Computed values

Ag2(O2)F3 (P-1) | DFT (r2SCAN) | mean atoms-in-molecules (AIM) basin volume for Ag 16.6 Å^3 | mean atoms-in-molecules (AIM) basin volume for O 11.8 Å^3 | mean atoms-in-molecules (AIM) basin volume for F 13.5 Å^3
AuPd6Rh (P4/mmm) | DFT (r2SCAN) | mean atoms-in-molecules (AIM) basin volume for Rh 14.7 Å^3 | mean atoms-in-molecules (AIM) basin volume for Pd 14.9 Å^3 | mean atoms-in-molecules (AIM) basin volume for Au 17.3 Å^3
C10H8Br2HgN2S2 (C2/c) | r2SCAN+rVV10 | mean atoms-in-molecules (AIM) basin volume for N 14.2 Å^3 | mean atoms-in-molecules (AIM) basin volume for H 6.6 Å^3 | mean atoms-in-molecules (AIM) basin volume for Hg 23.0 Å^3 | mean atoms-in-molecules (AIM) basin volume for C 10.2 Å^3 | mean atoms-in-molecules (AIM) basin volume for S 23.8 Å^3 | mean atoms-in-molecules (AIM) basin volume for Br 41.0 Å^3
C12H15NO8S (P21) | r2SCAN+rVV10 | mean atoms-in-molecules (AIM) basin volume for C 7.0 Å^3 | mean atoms-in-molecules (AIM) basin volume for H 6.6 Å^3 | mean atoms-in-molecules (AIM) basin volume for O 15.8 Å^3 | mean atoms-in-molecules (AIM) basin volume for N 10.8 Å^3 | mean atoms-in-molecules (AIM) basin volume for S 5.5 Å^3
AuCs3F6 (P4/mnc) | DFT (r2SCAN) | mean atoms-in-molecules (AIM) basin volume for Cs 36.3 Å^3 | mean atoms-in-molecules (AIM) basin volume for Au 17.7 Å^3 | mean atoms-in-molecules (AIM) basin volume for F 16.4 Å^3
C14H19NO2 (P21) | r2SCAN+rVV10 | mean atoms-in-molecules (AIM) basin volume for C 9.7 Å^3 | mean atoms-in-molecules (AIM) basin volume for H 6.2 Å^3 | mean atoms-in-molecules (AIM) basin volume for O 16.5 Å^3 | mean atoms-in-molecules (AIM) basin volume for N 14.0 Å^3
PbB12H12 (P31c) | DFT (r2SCAN) | mean atoms-in-molecules (AIM) basin volume for Pb 22.7 Å^3 | mean atoms-in-molecules (AIM) basin volume for B 6.6 Å^3 | mean atoms-in-molecules (AIM) basin volume for H 10.5 Å^3
Zn2Au3Pd7 (Fmmm) | DFT (r2SCAN) | mean atoms-in-molecules (AIM) basin volume for Pd 15.5 Å^3 | mean atoms-in-molecules (AIM) basin volume for Au 17.6 Å^3 | mean atoms-in-molecules (AIM) basin volume for Zn 11.3 Å^3
InCuS2 (P3m1) | DFT (r2SCAN) | mean atoms-in-molecules (AIM) basin volume for Cu 14.3 Å^3 | mean atoms-in-molecules (AIM) basin volume for In 19.1 Å^3 | mean atoms-in-molecules (AIM) basin volume for S 25.9 Å^3
Co13Ni16 (I-43m) | DFT (r2SCAN) | mean atoms-in-molecules (AIM) basin volume for Co 10.5 Å^3 | mean atoms-in-molecules (AIM) basin volume for Ni 11.1 Å^3
EuSi2 (I41/amd) | DFT (r2SCAN) | mean atoms-in-molecules (AIM) basin volume for Eu 19.3 Å^3 | mean atoms-in-molecules (AIM) basin volume for Si 21.5 Å^3
Ho2O2Se (P-3m1) | DFT (r2SCAN) | mean atoms-in-molecules (AIM) basin volume for Ho 13.9 Å^3 | mean atoms-in-molecules (AIM) basin volume for O 13.9 Å^3 | mean atoms-in-molecules (AIM) basin volume for Se 28.9 Å^3
Na2PSe2S (C2/m) | r2SCAN+rVV10 | mean atoms-in-molecules (AIM) basin volume for Na 9.6 Å^3 | mean atoms-in-molecules (AIM) basin volume for P 13.6 Å^3 | mean atoms-in-molecules (AIM) basin volume for Se 39.2 Å^3 | mean atoms-in-molecules (AIM) basin volume for S 34.4 Å^3
PdRhHfMg (F-43m) | DFT (r2SCAN) | mean atoms-in-molecules (AIM) basin volume for Mg 5.3 Å^3 | mean atoms-in-molecules (AIM) basin volume for Hf 13.4 Å^3 | mean atoms-in-molecules (AIM) basin volume for Rh 24.2 Å^3 | mean atoms-in-molecules (AIM) basin volume for Pd 22.7 Å^3
InCd3Ba2 (Cm) | DFT (r2SCAN) | mean atoms-in-molecules (AIM) basin volume for Ba 30.6 Å^3 | mean atoms-in-molecules (AIM) basin volume for Cd 32.5 Å^3 | mean atoms-in-molecules (AIM) basin volume for In 35.4 Å^3
WAgCsS4 (P21/m) | r2SCAN+rVV10 | mean atoms-in-molecules (AIM) basin volume for Cs 37.0 Å^3 | mean atoms-in-molecules (AIM) basin volume for Ag 21.1 Å^3 | mean atoms-in-molecules (AIM) basin volume for W 14.6 Å^3 | mean atoms-in-molecules (AIM) basin volume for S 31.0 Å^3
Zn2Au3Sr (Cmcm) | DFT (r2SCAN) | mean atoms-in-molecules (AIM) basin volume for Sr 20.4 Å^3 | mean atoms-in-molecules (AIM) basin volume for Au 25.6 Å^3 | mean atoms-in-molecules (AIM) basin volume for Zn 13.9 Å^3
Ru3Ba6O12Cl2 (P-3m1) | DFT (r2SCAN) | mean atoms-in-molecules (AIM) basin volume for Ba 24.5 Å^3 | mean atoms-in-molecules (AIM) basin volume for Ru 10.0 Å^3 | mean atoms-in-molecules (AIM) basin volume for O 13.8 Å^3 | mean atoms-in-molecules (AIM) basin volume for Cl 37.7 Å^3
GaPt3Mn (C2/c) | DFT (r2SCAN) | mean atoms-in-molecules (AIM) basin volume for Mn 9.7 Å^3 | mean atoms-in-molecules (AIM) basin volume for Pt 18.0 Å^3 | mean atoms-in-molecules (AIM) basin volume for Ga 10.7 Å^3
SrHf4As6O24 (R-3) | DFT (r2SCAN) | mean atoms-in-molecules (AIM) basin volume for Sr 19.4 Å^3 | mean atoms-in-molecules (AIM) basin volume for Hf 10.0 Å^3 | mean atoms-in-molecules (AIM) basin volume for As 7.6 Å^3 | mean atoms-in-molecules (AIM) basin volume for O 17.2 Å^3
UKBS4 (P21/m) | DFT (r2SCAN) | mean atoms-in-molecules (AIM) basin volume for K 21.6 Å^3 | mean atoms-in-molecules (AIM) basin volume for U 19.2 Å^3 | mean atoms-in-molecules (AIM) basin volume for B 3.8 Å^3 | mean atoms-in-molecules (AIM) basin volume for S 28.2 Å^3
Pb6Rh3Ba (Cmcm) | DFT (r2SCAN) | mean atoms-in-molecules (AIM) basin volume for Ba 29.9 Å^3 | mean atoms-in-molecules (AIM) basin volume for Rh 19.3 Å^3 | mean atoms-in-molecules (AIM) basin volume for Pb 28.3 Å^3
Cr4HfSc (F222) | DFT (r2SCAN) | mean atoms-in-molecules (AIM) basin volume for Sc 11.8 Å^3 | mean atoms-in-molecules (AIM) basin volume for Hf 18.6 Å^3 | mean atoms-in-molecules (AIM) basin volume for Cr 18.1 Å^3
La2FeCo3Si4 (P-4m2) | DFT (r2SCAN) | mean atoms-in-molecules (AIM) basin volume for La 20.2 Å^3 | mean atoms-in-molecules (AIM) basin volume for Fe 13.6 Å^3 | mean atoms-in-molecules (AIM) basin volume for Co 14.1 Å^3 | mean atoms-in-molecules (AIM) basin volume for Si 16.9 Å^3
AlPtTm (Pnma) | DFT (r2SCAN) | mean atoms-in-molecules (AIM) basin volume for Tm 15.1 Å^3 | mean atoms-in-molecules (AIM) basin volume for Pt 33.0 Å^3 | mean atoms-in-molecules (AIM) basin volume for Al 8.7 Å^3
Co3Pt (Cmmm) | DFT (r2SCAN) | mean atoms-in-molecules (AIM) basin volume for Co 10.8 Å^3 | mean atoms-in-molecules (AIM) basin volume for Pt 16.6 Å^3
AuCs3Po (P63/m) | r2SCAN+rVV10 | mean atoms-in-molecules (AIM) basin volume for Cs 43.8 Å^3 | mean atoms-in-molecules (AIM) basin volume for Au 39.0 Å^3 | mean atoms-in-molecules (AIM) basin volume for Po 67.9 Å^3
C13H13N3O (Pc) | r2SCAN+rVV10 | mean atoms-in-molecules (AIM) basin volume for C 9.9 Å^3 | mean atoms-in-molecules (AIM) basin volume for H 6.2 Å^3 | mean atoms-in-molecules (AIM) basin volume for O 17.7 Å^3 | mean atoms-in-molecules (AIM) basin volume for N 14.2 Å^3
Na2TiSi4O11·2H2O (P21/c) | DFT (r2SCAN) | mean atoms-in-molecules (AIM) basin volume for Na 8.2 Å^3 | mean atoms-in-molecules (AIM) basin volume for Ti 6.8 Å^3 | mean atoms-in-molecules (AIM) basin volume for H 1.9 Å^3 | mean atoms-in-molecules (AIM) basin volume for Si 2.8 Å^3 | mean atoms-in-molecules (AIM) basin volume for O 16.7 Å^3
Cr2NiS4 (Fd-3m) | DFT (r2SCAN) | mean atoms-in-molecules (AIM) basin volume for Ni 12.8 Å^3 | mean atoms-in-molecules (AIM) basin volume for Cr 9.4 Å^3 | mean atoms-in-molecules (AIM) basin volume for S 21.5 Å^3
SrCaAg2Zn2 (P-3m1) | DFT (r2SCAN) | mean atoms-in-molecules (AIM) basin volume for Sr 21.3 Å^3 | mean atoms-in-molecules (AIM) basin volume for Ca 14.4 Å^3 | mean atoms-in-molecules (AIM) basin volume for Ag 30.6 Å^3 | mean atoms-in-molecules (AIM) basin volume for Zn 24.1 Å^3
ULiSb2S6 (P21/c) | r2SCAN+rVV10 | mean atoms-in-molecules (AIM) basin volume for Li 3.7 Å^3 | mean atoms-in-molecules (AIM) basin volume for U 18.4 Å^3 | mean atoms-in-molecules (AIM) basin volume for Sb 22.3 Å^3 | mean atoms-in-molecules (AIM) basin volume for S 29.0 Å^3